rock-salt GeSe(1 0 0) slab, GeSe termination above GeSe by r2SCAN => direction-averaged surface stress (tensile positive) -0.6 N/m